First-principles data

Formula	Space group	Theory	Remark	Result
RbNa2ScF6	R3c	DFT-r2SCAN	-	cell volume (hexagonal axes) 900.0 Å³; number of formula units Z 6; volume per atom 15.00 Å³
CuHf	Pm-3m	DFT-PBEsol	doubtful	cell volume (Z = 1) 32.78 Å³; volume per atom 16.39 Å³
YPt2In	P2_1/m	DFT-r2SCAN	-	cell volume 161.6 Å³; number of formula units Z 2
Mg4Zn4Te3Se5	P1	PET-OMat-S+D3(BJ) (machine-learned potential)	-	cell volume 423.8 Å³; number of formula units Z 1